Calculated properties

Calculations on TiNbGe (P-62m) with DFT-PBEsol yield a unit cell volume of 144.8 Å³, a number of atoms in the cell of 9 and a volume per atom of 16.08 Å³.
Calculations on Ag3 Au3 In1 (Imm2, no. 44) with DFT-r2SCAN yield a unit cell volume (Z = 2) of 252.7 Å³.
With DFT-r2SCAN, we obtain for As1 Ir2 La1 Si1 (I4mm, no. 107) a volume of the unit cell (10 atoms) of 180.3 Å³.
Calculations on K1 Li1 Na2 O2 (I4mm, no. 107) with DFT-PBEsol yield a volume of the conventional unit cell of 195.7 Å³ and a number of atoms in the cell of 12.
Calculations on Au2AgGa (I4/mmm) with DFT-PBEsol yield a unit cell volume (Z = 2) of 132.9 Å³.
Calculations on Al3 Co1 Nb3 Si2 (P-62m, no. 189) with HSE12 yield a unit cell volume (Z = 1) of 129.4 Å³ and a volume per atom of 14.38 Å³.
With PET-OMAD-S+D3(BJ) (machine-learned potential), we obtain for C12H16CdN2S8 (C2/m, no. 12) a conventional cell volume (Z = 2) of 992.8 Å³ and a volume per atom of 12.73 Å³.
With DFT (LDA), we obtain for PbAg2Se2 (I4/mmm) a conventional cell volume (Z = 2) of 214.4 Å³ and a volume per atom of 21.44 Å³.
With r²SCAN+rVV10, we obtain for Ba2 Cl1 Cs1 S4 Sn1 (I4/mcm, no. 140) a cell volume of 1078 Å³ and a number of formula units Z of 4.
With HSEsol, we obtain for C1 Mo2 N2 Ti1 (Cm, no. 8) a unit-cell volume (12 atoms) of 115.6 Å³.
Calculations on Hf1 Sc2 Ti6 (P6/mmm, no. 191) with DFT-r2SCAN yield a cell volume V (Z = 1) of 173.2 Å³ and a volume per atom of 19.24 Å³.
Calculations on Ir4 P2 Sb2 Sc1 Ta2 Y1 (Pm, no. 6) with DFT-HSE06 yield a unit cell volume of 230.4 Å³, a number of formula units Z of 1 and a volume per atom of 19.20 Å³.
With SevenNet-0 (machine-learned potential), we obtain for Au1 Bi1 Cs1 Rb1 (Ama2, no. 40) a unit cell volume of 695.8 Å³ and a number of atoms in the cell of 16.
With rVV10, we obtain for F4 Si1 (C2/c, no. 15) a volume of the conventional unit cell (Z = 4) of 278.1 Å³ and a volume per atom of 13.90 Å³.
With HISS, we obtain for Ir1 Rh7 (Fm-3m, no. 225) a volume of the conventional unit cell of 429.7 Å³ and a number of atoms in the cell of 32.
With DFT-PBE, we obtain for Ge1 Ni2 Si1 (Pmn21, no. 31) a unit cell volume of 103.8 Å³ and a number of formula units Z of 2.
Calculations on CdLi2SiTe4 (I-42m) with PET-OMat-S (machine-learned potential) yield a cell volume (Z = 2) of 498.5 Å³.
Calculations on Cd3 Ga1 Mg5 Se9 (P1, no. 1) with HSEsol yield a cell volume V (36 atoms) of 955.8 Å³ and a volume per atom of 26.55 Å³.
Calculations on Cs3 Ga1 P2 (C2/c, no. 15) with DFT-PBE yield a unit cell volume of 1130 Å³ and a number of formula units Z of 4.
With HSEsol, we obtain for Cd2 Cu1 Ga1 Te4 (I-42m, no. 121) a unit cell volume of 482.9 Å³ and a number of atoms in the cell of 16.
With DFT-r2SCAN, we obtain for Cu2 Ge1 Se4 Sr1 (Ama2, no. 40) a unit cell volume of 764.8 Å³, a number of atoms in the cell of 32 and a volume per atom of 23.90 Å³.
With DFT-r2SCAN, we obtain for Cu2 S4 Sn1 (R-3m, no. 166) a volume of the conventional unit cell (hexagonal axes, Z = 3) of 405.7 Å³.
Calculations on O3 Rb1 Rh1 Sr1 (C2/m, no. 12) with DFT-r2SCAN yield a unit cell volume (Z = 4) of 407.0 Å³.
Calculations on ScTaO4 (P21/c) with PET-OMAD-S (machine-learned potential) yield a volume of the conventional unit cell (Z = 2) of 141.5 Å³.